a (20-1)-oriented HfAu4In surface in C2/m (outermost layer a half layer of Au2In, subsurface HfAu2) was studied in DFT (r2SCAN), where its tensile surface stress averaged over directions equals 1.6 N/m.
Be2SnAs3 in Cc was studied in DFT (r2SCAN), where its volume equals 20.3 Å³/atom.
GaIn2B2N5 in Cm was studied in DFT (r2SCAN), where its formation energy equals -0.30 eV/atom.
Within r2SCAN+rVV10, Na2Ca3Cl8 in C2/m is found to have an elastic constant (C44) of 9.2 GPa, an elastic constant (C55) of 4.8 GPa, an elastic constant (C66) of 3.6 GPa, an elastic constant (C15) of 7.7 GPa, an elastic constant (C25) of 0.3 GPa and an elastic constant (C35) of 3.9 GPa.
Within DFT (r2SCAN), MgRh2Zn2Ga2 in R-3m is found to have a field gradient Vzz (Mg) of 0.67 ×10²¹ V/m², a field gradient's asymmetry (Mg) of 0.00, a quadrupole coupling size (Mg) of 3.23 MHz, a highest NQR line (Mg) of 0.968 MHz, a field gradient Vzz (Rh) of 1.08 ×10²¹ V/m² and a field gradient's asymmetry (Rh) of 0.01.
Within DFT (r2SCAN), Ta2W in I4/mmm is found to have a magnetic moment of 0.00 μB/atom.
LiOsCl6 in C2/m was studied in r2SCAN+rVV10, where its field gradient Vzz (Li) equals 0.137 ×10²¹ V/m², its quadrupole coupling size (Li) equals 0.132 MHz and its highest NQR line (Li) equals 0.066 MHz.
MgSc2SnO6 in R3 was studied in DFT (r2SCAN) (remark: signs depend on the cell's orientation), where its piezoelectric strain coefficient (d11) equals -0.2 pC/N, its piezoelectric strain coefficient (d14) equals 1.2 pC/N, its piezoelectric strain coefficient (d15) equals 1.8 pC/N, its piezoelectric strain coefficient (d22) equals 0.8 pC/N, its piezoelectric strain coefficient (d31) equals -0.5 pC/N and its piezoelectric strain coefficient (d33) equals -1.0 pC/N.